Computed values

compound & symmetry & functional & r2SCAN gap without the coupling [eV] \\
\hline
Ag3ZrBr7 & Cm & DFT-r2SCAN & 2.15 \\
YOBr & R-3m & DFT-r2SCAN & 4.09 \\
orthorhombic CsN$_2$H$_5$S$_2$O$_6$ & P2$_1$2$_1$2$_1$ & DFT-r2SCAN & 5.97 \\
monoclinic BaZrGeO$_5$ & C2/c & DFT-r2SCAN & 4.22 \\